Simulation summary

We ran r2SCAN+D4 on Li₄BiS₂Br₃ (R3̄m, No. 166) and found that its total spin moment per formula unit is 0.00 μB.

We ran r2SCAN+rVV10 on NaMg₃AlS₅ (Cm, No. 8) and found that its total spin moment per formula unit is 0.00 μB.